Calculated properties

r2SCAN predicts that tetragonal SnVHf in P4/nmm, #129 has a DOS at E_F of 0.48 per eV per atom. r2SCAN predicts that Mg2Ni7 in C2/m has a DOS at E_F of 0.78 per eV per atom. r2SCAN predicts that orthorhombic NiMgY in Pmma, #51 has a DOS at E_F of 0.67 per eV per atom. r²SCAN+U gives monoclinic Mo₃Cu₂YbO₁₂ in P2₁/m, #11 a DOS at E_F of 0.37 per eV per atom. r2SCAN predicts that monoclinic Zn₃Ag₂Cu₂ in C2/m, #12 has a DOS at E_F of 0.26 per eV per atom. r²SCAN+U predicts that rhombohedral perovskite NiLaO₃ has a DOS at E_F of 0.13 per eV per atom. r2SCAN predicts that monoclinic Pd₄Ti₃As₄ in Pm, #6 has a DOS at E_F of 0.19 per eV per atom. r2SCAN predicts that rhombohedral Zn₁₂Ni₅Sr₂ in R3̄m, #166 has a DOS at E_F of 0.47 per eV per atom. r2SCAN gives tetragonal In₆Ir₄La in I4̄2m, #121 a DOS at E_F of 0.58 per eV per atom. r2SCAN gives Rh2Ga in P63/mmc a DOS at E_F of 0.59 per eV per atom. r2SCAN predicts that cubic Ag₂MgY in Fm3̄m, #225 has a DOS at E_F of 0.65 per eV per atom. r2SCAN predicts that hexagonal Al₂Au₃Zr in P6₃/mmc, #194 has a DOS at E_F of 0.44 per eV per atom. r2SCAN gives Ca4In3Si in Pmm2 a DOS at E_F of 0.49 per eV per atom. r2SCAN gives V2CSb in P63/mmc a DOS at E_F of 0.43 per eV per atom. r2SCAN gives hexagonal Pt₃Mg₂Sr in P6/mmm, #191 a DOS at E_F of 0.41 per eV per atom. r2SCAN gives orthorhombic Rh₄Ca₃P₄ in Immm, #71 a DOS at E_F of 0.39 per eV per atom. r2SCAN predicts that MgRhIn5 in P4/mmm has a DOS at E_F of 0.38 per eV per atom. r2SCAN predicts that MoPd2Pt3 in Cmmm has a DOS at E_F of 0.77 per eV per atom. r2SCAN predicts that trigonal SnAu₆Ca₂ in P3̄m1, #164 has a DOS at E_F of 0.30 per eV per atom. r2SCAN predicts that orthorhombic InAuAg₂Ba in Imm2, #44 has a DOS at E_F of 0.36 per eV per atom. r2SCAN gives tetragonal Ba₂Pd₄Ge₃Bi in P4̄m2, #115 a DOS at E_F of 0.51 per eV per atom. r2SCAN gives tetragonal CuPt₃Hf₂ in P4mm, #99 a DOS at E_F of 0.28 per eV per atom. r2SCAN gives tetragonal TiZr₄Hf₂Sc in P4/mmm, #123 a DOS at E_F of 1.51 per eV per atom. r2SCAN predicts that orthorhombic Fe₂MoB in Cmcm, #63 has a DOS at E_F of 0.50 per eV per atom.